First-principles data

Q: What does DFT (r2SCAN) give for trigonal PbMgTeO6 [No. 163]?
A: The Vzz(Te) is 1.71 ×10²¹ V/m², the EFG asymmetry (Te) is 0.00, the Vzz(O) is 13.2 ×10²¹ V/m², the EFG asymmetry (O) is 0.75, the abs(CQ) for O is 8.16 MHz and the highest pure quadrupole resonance frequency of oxygen is 2.25 MHz.